compound	symmetry	case	theory	remark	charge-state transition level (-1/0) referenced to the VBM [eV]	charge-state transition level (-1/0) under the CBM [eV]
GaPoBr	P2_1/c, #14	magnesium on the gallium site	DD-RSH-CAM	further charges may be stable	0.87	1.77